{"formula": "Ca2PdZn4Si3", "sg": "P-4m2", "xc": "r2SCAN", "volume per atom [Å3/atom]": 17.8}
{"formula": "CsCuS4", "sg": "P212121", "case": "Cs vacancy, in the growth that favours it most", "xc": "r²SCAN+rVV10 with HSE06 band edges", "remark": "further charges may be stable", "formation energy (EF = Eg/2) [eV]": 0.51}
{"formula": "δ-NbN (100)/trigonal Si3N4 (10-10)", "xc": "r²SCAN+rVV10", "shortest distance across the interface [Å]": 1.71, "dipole potential step across the interface [eV]": -0.385}
{"formula": "tetragonal BaCa2BiAs", "sg": "P4mm", "xc": "r²SCAN+rVV10", "⟨V_Bader⟩(Ba) [Å³]": 34.5, "⟨V_Bader⟩(Ca) [Å³]": 17.1, "⟨V_Bader⟩(Bi) [Å³]": 73.7, "⟨V_Bader⟩(As) [Å³]": 57.1}
{"formula": "monoclinic MgPd8Pt2", "sg": "C2/m", "xc": "r2SCAN", "formation energy [eV per atom]": -0.20}
{"formula": "Ba(OH)I", "sg": "Pnma", "xc": "r²SCAN+rVV10", "average vibrational frequency of the barium atoms [cm-1]": 89, "average vibrational frequency of the oxygen atoms [cm-1]": 326, "average vibrational frequency of the hydrogen atoms [cm-1]": 1514, "average vibrational frequency of the iodine atoms [cm-1]": 64}
{"formula": "orthorhombic KPO3", "sg": "Pnma", "xc": "r2SCAN", "number of 3p electrons per potassium atom in filled states": 6.0, "centre of gravity of the occupied K 3p states with respect to the top of the valence band [eV]": -10.81, "number of 3p electrons per phosphorus atom in filled states": 1.2, "centre of gravity of the occupied P 3p states with respect to the top of the valence band [eV]": -5.36, "number of 2p electrons per oxygen atom in filled states": 5.0, "centre of gravity of the occupied O 2p states with respect to the top of the valence band [eV]": -2.62}
{"formula": "rhombohedral MnReF6", "sg": "R-3", "xc": "r²SCAN with spin–orbit coupling", "manganese orbital moment m_orb for S ∥ c [μB]": 0.006, "fluorine orbital moment m_orb for S ∥ c [μB]": 0.007, "Mn orbital moment for magnetization along the a axis [μB]": 0.005, "Re orbital moment for magnetization along the a axis [μB]": -0.221, "F orbital moment for magnetization along the a axis [μB]": 0.007}
{"formula": "MgZnF4", "sg": "C2/m", "xc": "r²SCAN+rVV10", "hole effective density of states (Nv) at room temperature [per cm³]": 5.8e+20, "valence-band separation Ev1 − Ev2 [eV]": 0.07}
{"formula": "monoclinic V4W2Zn3C3", "sg": "C2/c", "xc": "r2SCAN", "volume per atom [Å3/atom]": 12.2}
{"formula": "trigonal Li2CoN", "sg": "P-3m1", "case": "j: 0.45, double counting: fixed, bands: r2scan, kelvin: 600", "xc": "r²SCAN+DMFT at 600 K with J = 0.45 eV and a fixed double counting", "magnetic-ion contribution to the states at the poorer edge of the DMFT gap (0 if there is no gap or a wide band sets it) [%]": 0.00}
{"formula": "CuCr2O4", "sg": "I41/amd", "case": "(101) surface, ending in Cr over Cu, from the bulk band edges", "xc": "r2SCAN", "surface EA [eV]": 2.38}